Computed values

According to HISS, Zr4CoN5 [I4/m] (spins alternating (110) planes) has a calculated electronic band gap of 0.00 eV.

According to DFT-LDA, CoSi(100) surface [Pnma] (7.9 Å film) has a calculated electronic band gap of 0.00 eV.

According to HSE06 hybrid DFT, Ni5Na3O10 [P-1] has a calculated electronic band gap of 2.11 eV.

At the HSE06 hybrid DFT level, AuLa5Se4 [Immm] shows a calculated electronic band gap of 0.00 eV.

At the HSEsol level, ordered Mg0.25Cd0.75Te [P-4m2] shows a calculated electronic band gap of 1.76 eV.

According to HSE06 hybrid DFT, ScSe2 [C2/m] has a calculated electronic band gap of 1.95 eV.

According to MS0, ZnHfN2 [P3m1] has a calculated electronic band gap of 2.59 eV.

At the r2SCAN meta-GGA level, Ti8C3N3S2 [P-3m1] shows a calculated electronic band gap of 0.00 eV.

According to r2SCAN+U, NpIn2CoO8 [C2/m] has a calculated electronic band gap of 0.89 eV.

At the HSE06 hybrid DFT level, pyrochlore V2Lu2O7 [Fd-3m] shows a calculated electronic band gap of 2.09 eV.

At the HSE06 hybrid DFT level, GaLiGeO4 [R-3] shows a calculated electronic band gap of 4.75 eV.

At the HSE06 hybrid DFT level, Rb2GdDyO4 [P-3m1] (remark: 4f levels left out) shows a calculated electronic band gap of 5.19 eV.

According to HSE06 hybrid DFT, theta-Al2O3 (-0.5% uniaxial strain along [010]) has a calculated electronic band gap of 6.60 eV. Experimentally, unstrained Al2O3 (θ, C2/m) has a band gap of 7.4 eV.

At the DD-RSH-CAM level, GaAgRbF5 [Pmmm] (on the lattice of RbKGaF5) shows a calculated electronic band gap of 9.50 eV.

According to r2SCAN+rVV10, ScYO3 [Pnma] has a calculated electronic band gap of 5.06 eV. Experiment gives ScYO3 (phase not stated) a band gap of 5.8 eV (film, co-sputtered on Ge).

According to HSE06 hybrid DFT, C14H20O8 [C2] has a calculated electronic band gap of 6.36 eV.

According to HSE06 hybrid DFT, FeNa4O3 [Cc] has a calculated electronic band gap of 2.57 eV.

At the HSE06 hybrid DFT level, AlAu7Ba2 [P-4m2] shows a calculated electronic band gap of 0.00 eV.

At the HSE06+D3(BJ) level, PtSn2S4Se2 [C2/m] (-0.5% biaxial strain in the (100) plane) shows a calculated electronic band gap of 1.18 eV.

At the HSE06+D3 level, a two-dimensional (2D) nanosheet of Ga2Mg2S5 [P-3m1] (2 layers) shows a calculated electronic band gap of 2.49 eV.

At the HSE06 hybrid DFT level, Rb3Mn2SnCl9 [P-3m1] shows a calculated electronic band gap of 3.71 eV.

At the B3LYP level, SnAu2K2S4 [P-1] (on the r2SCAN+rVV10 structure) shows a calculated electronic band gap of 2.98 eV. Experimentally, SnAu2K2S4 (P-1) has a band gap of 2.75 eV (triclinic).

According to HSE06 hybrid DFT, MnCd8Hg3Te12 [P1] has a calculated electronic band gap of 1.26 eV.

At the r2SCAN meta-GGA level, Ba3SrCaO(O2)4 [P4/nmm] shows a calculated electronic band gap of 2.90 eV.